Task: estimate the DFT-r2SCAN result for Ba$_{3}$PdSr$_{2}$ (space group Immm, #71).
Answer: elastic modulus c$_{11}$ 23.3 GPa, elastic modulus c$_{12}$ 8.7 GPa, elastic modulus c$_{13}$ 3.5 GPa, elastic modulus c$_{22}$ 24.9 GPa, elastic modulus c$_{23}$ 8.3 GPa and elastic modulus c$_{33}$ 23.0 GPa

Q: What does r2SCAN+rVV10 give for diindium pentatelluride(II)?
A: The elastic modulus c$_{11}$ is 32.2 GPa, the elastic modulus c$_{12}$ is 14.0 GPa, the elastic modulus c$_{13}$ is 9.4 GPa, the elastic modulus c$_{22}$ is 48.2 GPa, the elastic modulus c$_{23}$ is 11.3 GPa and the elastic modulus c$_{33}$ is 27.5 GPa.

Task: estimate the DFT-r2SCAN result for Nb2CuSi2 (space group C2/m).
Answer: elastic modulus c$_{44}$ 121 GPa, elastic modulus c$_{55}$ 95.7 GPa, elastic modulus c$_{66}$ 122 GPa, elastic modulus c$_{15}$ 6.5 GPa, elastic modulus c$_{25}$ 2.0 GPa and elastic modulus c$_{35}$ -9.8 GPa

Task: estimate the DFT-r2SCAN result for Ca$_{2}$Ga$_{3}$GePt$_{2}$ (space group Cm, #8).
Answer: elastic modulus c$_{44}$ 71.0 GPa, elastic modulus c$_{55}$ 44.1 GPa, elastic modulus c$_{66}$ 35.1 GPa, elastic modulus c$_{15}$ 0.6 GPa, elastic modulus c$_{25}$ 1.9 GPa and elastic modulus c$_{35}$ 2.2 GPa

Task: estimate the r2SCAN+rVV10 result for calcium amidoborane (CaB$_{2}$N$_{2}$H$_{10}$) (space group C2, #5).
Answer: elastic modulus c$_{44}$ 4.1 GPa, elastic modulus c$_{55}$ 4.2 GPa, elastic modulus c$_{66}$ 18.6 GPa, elastic modulus c$_{15}$ -0.2 GPa, elastic modulus c$_{25}$ 0.0 GPa and elastic modulus c$_{35}$ -1.9 GPa

Q: What does r2SCAN+rVV10 give for C$_{16}$H$_{20}$N$_{2}$ (space group P2$_{1}$/c, #14)?
A: The elastic modulus c$_{11}$ is 14.3 GPa, the elastic modulus c$_{12}$ is 11.3 GPa, the elastic modulus c$_{13}$ is 10.8 GPa, the elastic modulus c$_{22}$ is 14.5 GPa, the elastic modulus c$_{23}$ is 8.0 GPa and the elastic modulus c$_{33}$ is 21.2 GPa.

Task: estimate the r2SCAN+rVV10 result for Cs$_{2}$MoO$_{2}$S$_{2}$ (space group C2/c, #15).
Answer: elastic modulus c$_{11}$ 30.8 GPa, elastic modulus c$_{12}$ 15.6 GPa, elastic modulus c$_{13}$ 8.2 GPa, elastic modulus c$_{22}$ 40.9 GPa, elastic modulus c$_{23}$ 13.4 GPa and elastic modulus c$_{33}$ 38.3 GPa

Task: estimate the DFT-r2SCAN result for MgPdY (space group P-62m, #189).
Answer: elastic modulus c$_{11}$ 98.1 GPa, elastic modulus c$_{12}$ 62.2 GPa, elastic modulus c$_{13}$ 67.5 GPa, elastic modulus c$_{33}$ 92.4 GPa and elastic modulus c$_{44}$ 22.2 GPa

Task: estimate the DFT-r2SCAN result for AgTiF6 (space group P-1).
Answer: elastic modulus c$_{45}$ -0.2 GPa, elastic modulus c$_{46}$ -8.5 GPa and elastic modulus c$_{56}$ 13.6 GPa

Q: What does DFT-r2SCAN give for phe-beryllium phosphorus nitride?
A: The elastic modulus c$_{11}$ is 447 GPa, the elastic modulus c$_{12}$ is 169 GPa, the elastic modulus c$_{13}$ is 87.5 GPa, the elastic modulus c$_{33}$ is 558 GPa, the elastic modulus c$_{44}$ is 128 GPa and the elastic modulus c$_{14}$ is 0.9 GPa.

Q: What does DFT-r2SCAN give for Cd$_{2}$Sr (space group Imma, #74)?
A: The elastic modulus c$_{11}$ is 79.6 GPa, the elastic modulus c$_{12}$ is 12.7 GPa, the elastic modulus c$_{13}$ is 28.7 GPa, the elastic modulus c$_{22}$ is 58.2 GPa, the elastic modulus c$_{23}$ is 25.2 GPa and the elastic modulus c$_{33}$ is 54.3 GPa.

Task: estimate the DFT-r2SCAN result for AlCu$_{5}$ (space group P-62m, #189).
Answer: elastic modulus c$_{11}$ 238 GPa, elastic modulus c$_{12}$ 141 GPa, elastic modulus c$_{13}$ 88.9 GPa, elastic modulus c$_{33}$ 284 GPa and elastic modulus c$_{44}$ 48.4 GPa